Calculated properties

DFT (PBEsol) predicts that Cs2CdTe2 [Ibam, #72] (on the lattice of Fr2CdTe2) has a lowest ω_opt(Γ) (< 0 if imaginary) of 35.39 1/cm, a mean clamped-ion dielectric constant of 4.774 and an isotropically averaged refractive index n(λ → ∞) of 2.185.
BLYP predicts that wurtzite ZnO [P63mc] (+3% shear strain between [1-100] and [11-20]) has a lowest ω_opt(Γ) (< 0 if imaginary) of 82.33 1/cm.
r2SCAN+U gives Mn3(BO3)2 [Pnnm] (at 600 K) a Λ_median of heat-carrying phonons of 7.6 nm, a median group velocity v_g of the heat carriers of 3.3 km/s and a median relaxation time τ of the heat carriers of 2.4 ps.
r2SCAN+U gives 12H-Na2Ba6Mn2Ru2O17 a magnetic moment of 0.00 Bohr magnetons per atom.
r2SCAN+SOC gives HoCuPb [P6_3mc, #186] (remark: The undoped crystal's own electrons and holes change the coefficient by 10 μV/K or more up to 10²⁰ per cm³ at 300 K, up to 10²⁰ at 600 K and up to 10²¹ at 900 K, and the second set's often at heavier doping and lower temperature too. Those values, of which some even have their sign reversed, hang on the overlap, and on giving electrons and holes the same relaxation time. r2SCAN can close a real gap. In the DFT code and without spin-orbit coupling, HSE06 gives these bands no gap) a ratio of a-axis electrical conductivity to relaxation time at room temperature without doping of 98 ×10¹⁸ per Ω m s, a ratio of a-axis electrical conductivity to relaxation time at 600 K without doping of 97 ×10¹⁸ per Ω m s, a ratio of a-axis electrical conductivity to relaxation time at 900 K without doping of 96 ×10¹⁸ per Ω m s, a σ_cc/τ at zero doping and T = 300 K of 34 ×10¹⁸ per Ω m s, a σ_cc/τ at zero doping and T = 600 K of 35 ×10¹⁸ per Ω m s and a σ_cc/τ at zero doping and T = 900 K of 37 ×10¹⁸ per Ω m s.
r2SCAN+rVV10 predicts that La3GeP [Pmmn, #59] has an avg. Bader vol. (La) of 26.1 Å^3, an avg. Bader vol. (Ge) of 38.2 Å^3 and an avg. Bader vol. (P) of 30.8 Å^3.
r2SCAN+rVV10 predicts that Tl2HfSb2O6 [C2/m, #12] has a Tl 6s orbital occupancy per atom of 1.8, a centre of gravity of the occupied Tl 6s states with respect to the top of the valence band of -4.20 eV, a Tl 6p orbital occupancy per atom of 0.8, a centre of gravity of the occupied Tl 6p states with respect to the top of the valence band of -3.60 eV, a Hf 5d orbital occupancy per atom of 1.7 and a centre of gravity of the occupied Hf 5d states with respect to the top of the valence band of -4.42 eV.
r2SCAN with HSE06 band edges gives indium on the yttrium site (In_{Y}) in YIn3S6 [P2_1/m, #11] a (0/2+) defect level above the top of the valence band of 0.71 eV, a (0/2+) defect level below the bottom of the conduction band of 1.26 eV, a (1-/0) defect level above the top of the valence band of 1.47 eV, a (1-/0) defect level below the bottom of the conduction band of 0.51 eV, a (2-/1-) defect level above the top of the valence band of 1.65 eV and a (2-/1-) defect level below the bottom of the conduction band of 0.33 eV.